Computed values

MoHfN2 (P-6m2, no. 187) by GGA-PBEsol → lowest optical phonon at the zone centre (negative if imaginary) 95.37 cm⁻¹